Calculated properties

- ZnGeN2 in Pmc21: evGW0 from r2SCAN least direct gap by evGW0 3.14 eV; vs measured: ZnGeN2 (Pna21): band gap 3.2 eV
- Be2GeSiN4 in Pc: evGW0 from r2SCAN least direct gap by evGW0 6.91 eV